Crystal & Symmetry & Theory & Refractive index at 589 nm in a direction 48° from the a axis & Principal refractive index at 589 nm (axis inclined 34° to c) & Real part of the refractive index at 589 nm with the electric field 45° off the b axis \\
\hline
triclinic RbP₁₅ & P-1 & r2SCAN+rVV10 shifted to the HSE06 gap & 2.83 & 3.01 & 3.44 \\